Calculated properties

According to MS-B86bl, PdMn2Cr (space group #225) has a unit-cell volume of 250.0 Å³ and a number of atoms in the cell of 16.

At the DFT (PBEsol) level, CrW2 (space group C2/m) shows a unit-cell volume of 171.7 Å³, a number of formula units Z of 4 and a volume per atom of 14.31 Å³.

According to r2SCAN meta-GGA, Pt2Lu2Eu (space group #65) has a unit-cell volume (10 atoms) of 252.9 Å³.

At the DFT (PBEsol) level, C11b Al2Fe shows a unit-cell volume (6 atoms) of 74.81 Å³.

According to DFT (PBEsol), Zn3BeTeS3 (space group #8) has a unit-cell volume (Z = 2) of 315.4 Å³.

At the r2SCAN meta-GGA level, L12 Al3Sc shows a unit-cell volume (Z = 1) of 68.20 Å³ and a volume per atom of 17.05 Å³.

At the r2SCAN meta-GGA level, NiFeHfSi2 (space group #119) shows a unit-cell volume (10 atoms) of 132.6 Å³.

At the HSE06 hybrid DFT level, SnRuCoMn (space group #47) shows a unit-cell volume of 60.15 Å³, a number of formula units Z of 1 and a volume per atom of 15.04 Å³.